Calculated properties

LiGeS (space group P3̄m1, no. 164); r²SCAN; cell volume V 121.2 Å³; number of formula units Z 2; volume per atom 20.20 Å³
NaCuNiF6 (space group P312); r2SCAN+U; cell volume V 110.3 Å³; number of atoms in the cell 9; volume per atom 12.26 Å³
InHfZr₂N₄ (space group P2/m, no. 10); PBEsol; cell volume V 95.44 Å³; number of formula units Z 1
Cs₄HgBi₂ (space group R3̄m, no. 166); r2SCAN+rVV10; cell volume V (hexagonal axes) 1169 Å³; number of atoms in the cell 21; volume per atom 55.67 Å³